When delta-NbN is calculated with PBEsol, the volume of the unit cell is 84.71 Å³, the number of formula units Z is 4 and the volume per atom is 10.59 Å³. When YNiRh [P$\bar{6}$m2, hexagonal] is calculated with MACE-MPA-0 (machine-learned potential), the volume of the unit cell (3 atoms) is 56.31 Å³ and the volume per atom is 18.77 Å³. We ran r2SCAN+rVV10 on NaAgBr2 [R-3m] and found that its volume of the unit cell (hexagonal axes) is 295.3 Å³, its number of atoms in the cell is 12 and its volume per atom is 24.61 Å³. We ran RPBE on TaAg [Cmmm, orthorhombic] and found that its volume of the unit cell (4 atoms) is 73.29 Å³. When AgCNS [Cm, monoclinic] is calculated with PET-OMAD-S (machine-learned potential), the volume of the unit cell (Z = 2) is 173.3 Å³. When 2H-Si$_{0.5}$Ge$_{0.5}$ is calculated with vdW-DF-C09, the volume of the unit cell is 87.21 Å³ and the number of atoms in the cell is 4. We ran PBEsol on Nb$_{3}$Cu [Cmmm, orthorhombic] and found that its volume of the unit cell (8 atoms) is 128.4 Å³. We ran PBEsol on Ca$_{3}$MgLa$_{2}$Pt$_{4}$ [C222, orthorhombic] and found that its volume of the unit cell (20 atoms) is 473.0 Å³ and its volume per atom is 23.65 Å³. When HfTa$_{2}$Zn$_{3}$ [P4/mmm, tetragonal] is calculated with SOGGA11, the volume of the unit cell is 105.0 Å³ and the number of atoms in the cell is 6. When Ba$_{2}$Hg$_{2}$AsSbF$_{2}$ [P4mm, tetragonal] is calculated with PET-MAD-S 1.6 (machine-learned potential), the volume of the unit cell (8 atoms) is 199.3 Å³. We ran r2SCAN on MgCd$_{2}$S$_{2}$Se [I$\bar{4}$m2, tetragonal] and found that its volume of the unit cell is 306.2 Å³ and its number of atoms in the cell is 12. We ran PBE on ZrIrCo$_{5}$Ge$_{6}$ [Cmm2, orthorhombic] and found that its volume of the unit cell is 362.1 Å³ and its number of atoms in the cell is 26. When hexagonal GeO$_{2}$ is calculated with r2SCAN-L, the volume of the unit cell is 121.2 Å³ and the number of formula units Z is 3. We ran PET-OMAD-S (machine-learned potential) on TaTiN2 [P-6] and found that its volume of the unit cell (12 atoms) is 129.7 Å³. We ran r2SCAN+rVV10 on HgInPSe [R3m] and found that its volume of the unit cell (hexagonal axes, Z = 3) is 324.1 Å³. When MnFeF$_{6}$ [C2/c, monoclinic] is calculated with r2SCAN+U, the volume of the unit cell is 554.9 Å³, the number of atoms in the cell is 32 and the volume per atom is 17.34 Å³. We ran r2SCAN+rVV10 on KPdPaSe$_{3}$ [Cmcm, orthorhombic] and found that its volume of the unit cell (Z = 4) is 613.0 Å³. We ran PBE on thiospinel CuTi2S4 [Fd-3m] and found that its volume of the unit cell is 1006 Å³ and its number of atoms in the cell is 56. We ran PBEsol on NaFeF$_{3}$ [Cmcm, orthorhombic] and found that its volume of the unit cell is 228.7 Å³ and its number of atoms in the cell is 20. We ran r2SCAN on MoMn [R-3m] and found that its volume of the unit cell (hexagonal axes, Z = 39) is 1095 Å³. When Ga$_{4}$N$_{3}$P [Pm, monoclinic] is calculated with PET-MAD-S 1.6+D3(BJ) (machine-learned potential), the volume of the unit cell (Z = 1) is 105.4 Å³ and the volume per atom is 13.18 Å³. We ran PET-OMAD-S (machine-learned potential) on Bi$_{2}$InN$_{3}$ [Immm, orthorhombic] and found that its volume of the unit cell is 181.8 Å³ and its number of atoms in the cell is 12. We ran PBE on SnS$_{2}$ [P4$_{2}$/mnm, tetragonal] and found that its volume of the unit cell is 149.9 Å³ and its number of atoms in the cell is 6. We ran PET-OMAD-S (machine-learned potential) on InTe-II and found that its volume of the unit cell is 232.3 Å³ and its number of formula units Z is 4.